In₀.₆₈₇₅Al₀.₃₁₂₅As₀.₇₅Sb₀.₂₅/In₀.₆₈₇₅Ga₀.₃₁₂₅As₀.₄₃₇₅Sb₀.₅₆₂₅ heterojunction, strained to GaSb (001) by HSE06+SOC => band offset CBM(In₀.₆₈₇₅Ga₀.₃₁₂₅As₀.₄₃₇₅Sb₀.₅₆₂₅) − CBM(In₀.₆₈₇₅Al₀.₃₁₂₅As₀.₇₅Sb₀.₂₅) -0.137 eV, band offset VBM(In₀.₆₈₇₅Al₀.₃₁₂₅As₀.₇₅Sb₀.₂₅) − VBM(In₀.₆₈₇₅Ga₀.₃₁₂₅As₀.₄₃₇₅Sb₀.₅₆₂₅) -0.335 eV, calculated bandgap of In₀.₆₈₇₅Al₀.₃₁₂₅As₀.₇₅Sb₀.₂₅ 0.605 eV, calculated bandgap of In₀.₆₈₇₅Ga₀.₃₁₂₅As₀.₄₃₇₅Sb₀.₅₆₂₅ 0.133 eV
AgTaO₃/Sr₀.₅Ca₀.₅Hf₀.₅Ti₀.₅O₃ heterojunction, strained to SrTiO₃ (001) by a dielectric-dependent hybrid+SOC (remark: this method failed a lab check: barrier for electrons) => band offset CBM(Sr₀.₅Ca₀.₅Hf₀.₅Ti₀.₅O₃) − CBM(AgTaO₃) 0.697 eV
GaAs/Al₀.₅₆₂₅Ga₀.₄₃₇₅As₀.₈₁₂₅P₀.₁₈₇₅ heterojunction, strained to GaAs (001) by HSE06+SOC => band offset CBM(Al₀.₅₆₂₅Ga₀.₄₃₇₅As₀.₈₁₂₅P₀.₁₈₇₅) − CBM(GaAs) 0.226 eV, band offset VBM(GaAs) − VBM(Al₀.₅₆₂₅Ga₀.₄₃₇₅As₀.₈₁₂₅P₀.₁₈₇₅) 0.389 eV, calculated bandgap of GaAs 1.304 eV, calculated bandgap of Al₀.₅₆₂₅Ga₀.₄₃₇₅As₀.₈₁₂₅P₀.₁₈₇₅ 1.920 eV
β-Ga₁.₅Al₀.₅O₃/β-Ga₁.₂₅Al₀.₇₅O₃ heterojunction, strained to β-Ga₂O₃ (001) by a dielectric-dependent hybrid+SOC => band offset CBM(β-Ga1.25Al0.75O3) − CBM(β-Ga1.5Al0.5O3) 0.230 eV, calculated bandgap of β-Ga1.5Al0.5O3 5.391 eV, calculated bandgap of β-Ga1.25Al0.75O3 5.714 eV
Zn0.8125Mg0.1875Se/Zn0.1875Mg0.8125S0.75Se0.25 on GaAs(001) by HSE06+SOC => band offset CBM(Zn₀.₁₈₇₅Mg₀.₈₁₂₅S₀.₇₅Se₀.₂₅) − CBM(Zn₀.₈₁₂₅Mg₀.₁₈₇₅Se) 0.315 eV, band offset VBM(Zn₀.₈₁₂₅Mg₀.₁₈₇₅Se) − VBM(Zn₀.₁₈₇₅Mg₀.₈₁₂₅S₀.₇₅Se₀.₂₅) 0.989 eV, calculated bandgap of Zn₀.₈₁₂₅Mg₀.₁₈₇₅Se 2.490 eV, calculated bandgap of Zn₀.₁₈₇₅Mg₀.₈₁₂₅S₀.₇₅Se₀.₂₅ 3.794 eV
Al₀.₃₁₂₅Ga₀.₆₈₇₅As₀.₆₂₅Sb₀.₃₇₅/GaSb₀.₅As₀.₅ heterojunction, strained to GaP₀.₃₁₂₅Sb₀.₆₈₇₅ (001) by HSE06+SOC => band offset CBM(GaAs₀.₅Sb₀.₅) − CBM(Al₀.₃₁₂₅Ga₀.₆₈₇₅As₀.₆₂₅Sb₀.₃₇₅) -0.183 eV, band offset VBM(Al₀.₃₁₂₅Ga₀.₆₈₇₅As₀.₆₂₅Sb₀.₃₇₅) − VBM(GaAs₀.₅Sb₀.₅) -0.158 eV, calculated bandgap of Al₀.₃₁₂₅Ga₀.₆₈₇₅As₀.₆₂₅Sb₀.₃₇₅ 1.056 eV, calculated bandgap of GaSb0.5As0.5 0.715 eV
Ga₀.₀₆₂₅In₀.₉₃₇₅As/In₀.₂₅Al₀.₇₅As₀.₁₈₇₅Sb₀.₈₁₂₅ heterojunction, strained to GaSb (001) by HSE06+SOC => band offset CBM(In₀.₂₅Al₀.₇₅As₀.₁₈₇₅Sb₀.₈₁₂₅) − CBM(In₀.₉₃₇₅Ga₀.₀₆₂₅As) 1.405 eV, band offset VBM(In₀.₉₃₇₅Ga₀.₀₆₂₅As) − VBM(In₀.₂₅Al₀.₇₅As₀.₁₈₇₅Sb₀.₈₁₂₅) -0.230 eV, calculated bandgap of Ga0.0625In0.9375As 0.241 eV, calculated bandgap of In₀.₂₅Al₀.₇₅As₀.₁₈₇₅Sb₀.₈₁₂₅ 1.416 eV
Sn₀.₁₂₅Si₀.₈₇₅/Ge₀.₃₄₃₇₅Si₀.₆₅₆₂₅ heterojunction, strained to Si (001) by HSE06+SOC => band offset CBM(Si₀.₆₅₆₂₅Ge₀.₃₄₃₇₅) − CBM(Si₀.₈₇₅Sn₀.₁₂₅) 0.142 eV, band offset VBM(Si₀.₈₇₅Sn₀.₁₂₅) − VBM(Si₀.₆₅₆₂₅Ge₀.₃₄₃₇₅) 0.133 eV, calculated bandgap of Sn0.125Si0.875 0.600 eV, calculated bandgap of Ge0.34375Si0.65625 0.875 eV
SrSnO₃/Sr₀.₅Ca₀.₅Zr₀.₇₅Sn₀.₂₅O₃ heterojunction, strained to Sr₀.₅Ca₀.₅Zr₀.₇₅Sn₀.₂₅O₃ (001) by a dielectric-dependent hybrid+SOC (remark: this method failed a lab check: barrier for electrons) => band offset CBM(Sr₀.₅Ca₀.₅Zr₀.₇₅Sn₀.₂₅O₃) − CBM(SrSnO₃) 2.184 eV
Ge/Mg₀.₃₇₅Cd₀.₆₂₅S heterojunction, strained to ZnSe₀.₇₅Te₀.₂₅ (110) by HSE06+SOC (remark: this method failed a lab check: barrier for electrons) => band offset CBM(Cd₀.₆₂₅Mg₀.₃₇₅S) − CBM(Ge) 0.0971 eV
GaP₀.₃₁₂₅As₀.₆₈₇₅/Ga₀.₄₃₇₅In₀.₅₆₂₅P heterojunction, strained to GaAs (001) by HSE06+SOC => band offset CBM(In₀.₅₆₂₅Ga₀.₄₃₇₅P) − CBM(GaAs₀.₆₈₇₅P₀.₃₁₂₅) -0.060 eV, band offset VBM(GaAs₀.₆₈₇₅P₀.₃₁₂₅) − VBM(In₀.₅₆₂₅Ga₀.₄₃₇₅P) 0.345 eV, calculated bandgap of GaP0.3125As0.6875 1.550 eV, calculated bandgap of Ga0.4375In0.5625P 1.835 eV
Cd₀.₆₈₇₅Zn₀.₃₁₂₅Se/Hg₀.₄₃₇₅Zn₀.₅Mg₀.₀₆₂₅Se₀.₈₁₂₅Te₀.₁₈₇₅ heterojunction, strained to InP (001) by HSE06+SOC => band offset CBM(Hg₀.₄₃₇₅Zn₀.₅Mg₀.₀₆₂₅Se₀.₈₁₂₅Te₀.₁₈₇₅) − CBM(Zn₀.₃₁₂₅Cd₀.₆₈₇₅Se) -0.285 eV, band offset VBM(Zn₀.₃₁₂₅Cd₀.₆₈₇₅Se) − VBM(Hg₀.₄₃₇₅Zn₀.₅Mg₀.₀₆₂₅Se₀.₈₁₂₅Te₀.₁₈₇₅) -0.391 eV, calculated bandgap of Cd0.6875Zn0.3125Se 1.56 eV, calculated bandgap of Hg₀.₄₃₇₅Zn₀.₅Mg₀.₀₆₂₅Se₀.₈₁₂₅Te₀.₁₈₇₅ 0.881 eV